Simulation summary

## Ni$_2$Pt$_2$Cu intermetallic in Immm
r²SCAN results
convex hull distance ΔE$_{hull}$: 30 meV/atom
cohesive energy of the solid: 5.02 eV/atom
total density of states (TDOS) at E$_F$: 0.82 per eV per atom
bare Sommerfeld coefficient: 9.70 mJ/(mol K²)
crystallographic density D$_x$: 14.82 g/cm3
ΔE$_f$ with SOC: -0.098 eV/atom

## Sr8Rh3Ag2 in Cmmm
r²SCAN results
convex hull distance ΔE$_{hull}$: 82 meV/atom
cohesive energy of the solid: 2.96 eV/atom
total density of states (TDOS) at E$_F$: 0.41 per eV per atom
bare Sommerfeld coefficient: 12.5 mJ/(mol K²)
crystallographic density D$_x$: 4.82 g/cm3

## barium nickel silicide (BaNi$_3$Si$_2$) in C2/m
r²SCAN results
convex hull distance ΔE$_{hull}$: 96 meV/atom
cohesive energy of the solid: 4.66 eV/atom
total density of states (TDOS) at E$_F$: 0.62 per eV per atom
bare Sommerfeld coefficient: 8.76 mJ/(mol K²)
crystallographic density D$_x$: 5.88 g/cm3

## tantalum tungsten molybdenum carbide (TaWMoC$_3$) in R3
PBEsol+DMFT results
Sommerfeld coefficient γ: 6.942 mJ/(mol K²)

## sillimanite (Al$_2$SiO$_5$) in Pnma
r²SCAN, quasi-harmonic to first order, at constant pressure, with the electrons' part, if any results
r2SCAN isobaric heat capacity at room temperature: 124.0 J/(mol K)
observed: heat capacity 120 J/(mol K) (sillimanite, 273 K)

## Y$_2$ScIrGa$_3$Ge$_2$ in Amm2
r²SCAN results
convex hull distance ΔE$_{hull}$: 3 meV/atom
cohesive energy of the solid: 4.84 eV/atom
total density of states (TDOS) at E$_F$: 0.24 per eV per atom
bare Sommerfeld coefficient: 5.04 mJ/(mol K²)
crystallographic density D$_x$: 7.53 g/cm3
ΔE$_f$ with SOC: -0.879 eV/atom

## Ag2Ga2Se3S in C2
r²SCAN results
constant-volume heat capacity at 50 K: 78.4 J/(mol K)
constant-volume heat capacity at 100 K: 134.4 J/(mol K)
constant-volume heat capacity at 200 K: 176.8 J/(mol K)
constant-volume heat capacity at 298 K: 188.0 J/(mol K)
constant-volume heat capacity at 600 K: 196.8 J/(mol K)
constant-volume heat capacity at 1000 K: 198.4 J/(mol K)

## Y3Ru3Al in Cmcm
r²SCAN results
convex hull distance ΔE$_{hull}$: 3 meV/atom
cohesive energy of the solid: 5.43 eV/atom
total density of states (TDOS) at E$_F$: 0.65 per eV per atom
bare Sommerfeld coefficient: 10.71 mJ/(mol K²)
crystallographic density D$_x$: 6.85 g/cm3

## Pb$_2$TeSe in R-3m
r²SCAN+rVV10, harmonic results
phonon cutoff frequency from r2SCAN: 144 cm⁻¹
r2SCAN vibrational entropy at 298 K: 211.2 J/(mol K)
largest imaginary phonon frequency (r2SCAN, given as negative, 0 if none): 0 cm⁻¹
single-axis r.m.s. atomic displacement √⟨u²⟩ of Te at T = 0 K (r2SCAN meta-GGA): 0.041 Å
Te phonon band center from r2SCAN: 88 cm⁻¹
tellurium mean force constant ⟨F⟩ calculated with r2SCAN: 62 N/m

## beta1-trinickel silicide (Ni3Si)
r²SCAN results
vibrational entropy at 50 K: 4.4 J/(mol K)
vibrational entropy at 100 K: 22.8 J/(mol K)
vibrational entropy at 200 K: 66.0 J/(mol K)
vibrational entropy at 298 K: 100.0 J/(mol K)
vibrational entropy at 600 K: 165.6 J/(mol K)
vibrational entropy at 1000 K: 215.6 J/(mol K)

## Co$_3$PdGa$_4$ intermetallic in Pmmm
r²SCAN results
convex hull distance ΔE$_{hull}$: 55 meV/atom
cohesive energy of the solid: 3.96 eV/atom
total density of states (TDOS) at E$_F$: 0.28 per eV per atom
bare Sommerfeld coefficient: 5.20 mJ/(mol K²)
crystallographic density D$_x$: 9.32 g/cm3

## La$_3$Co$_3$In intermetallic in Cmcm
r²SCAN results
convex hull distance ΔE$_{hull}$: 142 meV/atom
cohesive energy of the solid: 4.15 eV/atom
total density of states (TDOS) at E$_F$: 0.73 per eV per atom
bare Sommerfeld coefficient: 12.11 mJ/(mol K²)
crystallographic density D$_x$: 7.26 g/cm3

## yttrium lutetium cobalt germanide (YLuCo$_4$Ge$_4$) in Cmmm
PBEsol+DMFT results
Sommerfeld coefficient γ: 18.04 mJ/(mol K²)

## strontium calcium tantalum oxide (Sr$_4$CaTa$_3$O$_{12}$) in Im-3m
r²SCAN results
convex hull distance ΔE$_{hull}$: 95 meV/atom
cohesive energy of the solid: 6.57 eV/atom
total density of states (TDOS) at E$_F$: 0.25 per eV per atom
bare Sommerfeld coefficient: 11.8 mJ/(mol K²)
crystallographic density D$_x$: 6.82 g/cm3
ΔE$_f$ with SOC: -3.208 eV/atom

## nickel bismuth sulfide (Ni$_3$Bi$_2$S$_2$) in R-3m
r²SCAN results
convex hull distance ΔE$_{hull}$: 57 meV/atom
cohesive energy of the solid: 3.75 eV/atom
total density of states (TDOS) at E$_F$: 0.41 per eV per atom
bare Sommerfeld coefficient: 6.79 mJ/(mol K²)
crystallographic density D$_x$: 8.68 g/cm3
ΔE$_f$ with SOC: -0.230 eV/atom
observed: Ni3Bi2S2 (parkerite, Pmc21): density 8.4 g/cm³

## Zn3CuS4 in P-43m, +1% uniaxial strain along [111]
PBEsol+DMFT results
Sommerfeld coefficient γ: 7.384 mJ/(mol K²)

## cobalt gallium carbide (Co$_5$GaC$_2$) in Immm
PBEsol+DMFT results
remark: not the ground state
Sommerfeld coefficient γ: 25.768 mJ/(mol K²)

## A15 elemental iron (Fe) in Pm-3n, ε$_{biax}$ = -1.2% in the (001) plane
PBEsol+DMFT results
Sommerfeld coefficient γ: 36.42 mJ/(mol K²)
observed: unstrained Fe (Im-3m): Sommerfeld coefficient 4.98 mJ/(mol K²) (low temperature, low-temperature heat capacity)

## palladium monosilicide (PdSi) in P4/nmm
r²SCAN results
convex hull distance ΔE$_{hull}$: 60 meV/atom
cohesive energy of the solid: 4.84 eV/atom
total density of states (TDOS) at E$_F$: 0.23 per eV per atom
bare Sommerfeld coefficient: 1.08 mJ/(mol K²)
crystallographic density D$_x$: 7.86 g/cm3
observed: PdSi (MnP type, Pnma): density 7.62 g/cm³ (X-ray density)

## ScRu$_6$Ga$_5$ intermetallic in Immm
r²SCAN results
convex hull distance ΔE$_{hull}$: 0.0 meV/atom
cohesive energy of the solid: 5.09 eV/atom
total density of states (TDOS) at E$_F$: 0.73 per eV per atom
bare Sommerfeld coefficient: 20.8 mJ/(mol K²)
crystallographic density D$_x$: 9.92 g/cm3

## dicobalt boride (Co2B) in I4/mmm
PBEsol+DMFT results
Sommerfeld coefficient γ: 18.900 mJ/(mol K²)
observed: Co2B (I4/mcm): Sommerfeld coefficient 13.401 mJ/(mol K²)

## CaY$_2$Ge$_4$O$_{12}$ in Cmme
r²SCAN results
constant-volume heat capacity at 50 K: 51 J/(mol K)
constant-volume heat capacity at 100 K: 148 J/(mol K)
constant-volume heat capacity at 200 K: 279 J/(mol K)
constant-volume heat capacity at 298 K: 350 J/(mol K)
constant-volume heat capacity at 600 K: 433 J/(mol K)
constant-volume heat capacity at 1000 K: 458 J/(mol K)

## silver zinc germanide (Ag$_4$Zn$_8$Ge) in Pmm2
r²SCAN results
convex hull distance ΔE$_{hull}$: 102 meV/atom
cohesive energy of the solid: 2.03 eV/atom
total density of states (TDOS) at E$_F$: 0.28 per eV per atom
bare Sommerfeld coefficient: 8.5 mJ/(mol K²)
crystallographic density D$_x$: 8.09 g/cm3

## a-In$_{0.74}$Zn$_{0.26}$O$_{1.37}$
r²SCAN+rVV10 results
remark: a learned potential made the glass
S$_{vib}$ at room temperature: 2.77 k_B per atom
zero-point energy (ZPE): 58.7 meV/atom